r2SCAN+SOC gives tetragonal Rh2TaMg [I4/mmm] a density of states within about 0.2 eV of the Fermi level of 0.364 states/eV per atom and a mean Fermi velocity of 5.315 10⁵ m/s.

r2SCAN with HSE06 band edges predicts that Si on B's site in gamma-BiB3O6 [P21/c] (site 4e at 0.32 0.66 0.79) has an emission width at 300 K (hole capture at charge 0) of 0.68 eV.

DFT-r2SCAN predicts that orthorhombic Zn2PdSc [Cmcm] has an energy of formation of -0.56 eV per atom.

RPA@r2SCAN predicts that hexagonal SnAgSr [P-6m2] has an energy of formation of -0.53 eV per atom.

r2SCAN+rVV10 predicts that orthorhombic HgCeTlSe3 [Cmcm] has a sizes of spin moments (with spin-orbit coupling, Ce) of 1.01 μB.

DFT-PBEsol gives tetragonal Mg3BeSe4 [I-42m] a lowest optical phonon at the zone centre (negative if imaginary) of 80.89 cm⁻¹, a mean electronic relative permittivity of 5.160, a long-wavelength refractive index (mean over directions) of 2.272 and a birefringence (extraordinary less ordinary index) of -0.007.

r2SCAN+rVV10 gives monoclinic Rb3HBrCl [P21/m] a field gradient Vzz (H) of -0.029 ×10²¹ V/m², a field gradient's asymmetry (H) of 0.96, a quadrupole coupling size (H) of 0.0020 MHz, a highest NQR line (H) of 0.002 MHz, a field gradient Vzz (Br) of 0.37 ×10²¹ V/m² and a field gradient's asymmetry (Br) of 0.41.

DFT-r2SCAN gives tetragonal Y5P4O [I4] a resistivity times mean free path along worst axis of 39.1 ×10⁻¹⁶ Ω m².